Computed values

With r²SCAN, we obtain for YPt7Sn2Ge2 (No. 139) a resistivity times mean free path along worst axis of 42.8 ×10⁻¹⁶ Ω m².

Calculations on a-(Al2O3)0.49(P2O5)0.3(B2O3)0.21 with r2SCAN+rVV10 (remark: a learned potential made the glass; this method failed its lab check; its conductivities tend to be low) yield a Allen-Feldman thermal conductivity at 300 K of 0.826 W/(m K) and a thermal diffusivity at 300 K of 0.424 mm²/s.

With r²SCAN, we obtain for LaMnSbO (No. 129) (temp. 600 K) a cubic forces at classical thermal displacements percent of harmonic of 25, a four phonon percent of heat carrying phonons scattering of 13 and a tunnelling percent of conductivity of 4.

With r2SCAN+rVV10, we obtain for CsK2IBr4 (No. 15) an electrons per atom (filled shells, Cs 5p) of 6.0, a band centre from the valence band top (filled shells, Cs 5p) of -7.24 eV, an electrons per atom (filled shells, K 3p) of 6.0, a band centre from the valence band top (filled shells, K 3p) of -12.49 eV, an electrons per atom (filled shells, I 5p) of 4.8 and a band centre from the valence band top (filled shells, I 5p) of -1.69 eV.

Calculations on AlIn3P4 (No. 215) (-2% [111] uniaxial strain) with r²SCAN yield an energy relative to the unstrained cell of 3.733 meV/atom and a uniaxial stress, positive in tension of -2.443 GPa.

Calculations on SrPdO3 (No. 20) with HSE06 yield a calculated band gap of 2.49 eV.

With r²SCAN, we obtain for SrTa2O6 (P4/mmm) an isochoric specific heat at 298 K of 0.324 J/(g K).

With r2SCAN+rVV10 with HSE06 band edges, we obtain for Fe at the Ga position (Fe_{Ga}) in GaAlSb2 (No. 122) (growth conditions giving the lowest defect formation energy) a formation energy with Fermi level in mid gap of 1.16 eV.

With r2SCAN+U, we obtain for ZnMnTa2O8 (No. 5) a calculated least direct gap of 1.96 eV and a calculated band gap with spin-orbit coupling of 1.90 eV.

Calculations on Fe5Sb4 (Imm2) with r²SCAN yield a density of 8.13 g/cm³, an energy above competing phases of 113 meV/atom, a cohesive energy of 3.61 eV/atom and a states at Fermi level of 0.35 per eV per atom.

Calculations on Mn2GeSe4 (I-42m) with r2SCAN+rVV10 yield a vibrational free energy (50 K) of 28 meV/atom, a vibrational free energy (100 K) of 23 meV/atom, a vibrational free energy (200 K) of 0.0 meV/atom, a vibrational free energy (298 K) of -34 meV/atom, a vibrational free energy (600 K) of -180 meV/atom and a vibrational free energy (1000 K) of -433 meV/atom.

With rev-vdW-DF2, we obtain for Ga4N2PAs (No. 25) a volume of 20.3 Å³ per atom.